Within r²SCAN+rVV10+SOC, NbAl intermetallic in P21/m is found to have a conventional cell volume of 66.50 Å³, a number of formula units Z of 2 and a volume per atom of 16.62 Å³.